Calculated properties

Formula, Space group, Functional, Result
AgSr3, "R-3c, rhombohedral", MACE-MPA-0 (machine-learned potential), "cell volume V (hexagonal axes, Z = 6) 1131 Å³; volume per atom 47.12 Å³"
Ba3WO6, Fm-3m, DFT (PBEsol), cell volume V 681.9 Å³; number of formula units Z 4; volume per atom 17.05 Å³